DFT results

[MACE-MPA-0 (machine-learned potential)] monoclinic CoGe: unit cell volume = 211.6 Å³, number of formula units Z = 8
[DFT-r2SCAN] Co8 Ga3 Mn4 Si1 in Pm-3m: unit cell volume (16 atoms) = 180.5 Å³
[DFT-r2SCAN] Ga1 Hf1 Ni1 in P-62m: unit cell volume = 136.4 Å³, number of atoms in the cell = 9, volume per atom = 15.16 Å³
[r2SCAN+rVV10] Rb3GaBi2 in Ibam: conventional cell volume = 1031 Å³, number of atoms in the cell = 24
[DFT-r2SCAN] CrBiTe2 in R-3m: cell volume (hexagonal axes) = 361.0 Å³, number of formula units Z = 3, volume per atom = 30.08 Å³
[DFT-r2SCAN] Cu1 Mn1 Sc1 Si2 in I-4m2: volume of the conventional unit cell (10 atoms) = 150.6 Å³
[PET-OMat-S (machine-learned potential)] Ca1 La2 Ru1 in R-3m: unit cell volume (hexagonal axes) = 430.5 Å³, number of formula units Z = 3, volume per atom = 35.88 Å³
[SevenNet-0+D3(BJ) (machine-learned potential)] Ba4 Ca1 O5 in I4/mmm: unit cell volume = 401.7 Å³, number of atoms in the cell = 20, volume per atom = 20.09 Å³
[DFT-r2SCAN] S2 Te2 Y3 in C2/m: unit cell volume = 392.7 Å³, number of atoms in the cell = 14
[PET-MAD-S 1.6+D3(BJ) (machine-learned potential)] As1 Cl1 Se1 in C2/m: cell volume (Z = 4) = 294.8 Å³
[r2SCAN+rVV10] Br1 I1 Sr1 in P-62m: unit cell volume = 297.4 Å³, number of atoms in the cell = 9
[r2SCAN+rVV10] Au1 Br6 Cs2 Cu1 in I4/mmm: unit cell volume = 627.2 Å³, number of formula units Z = 2